Simulation summary

Task: estimate the r²SCAN result for YCr3ZnO8 [P3m1] (remark: another spin order may be lower).
Answer: magnetic moment per formula unit 6.99 μB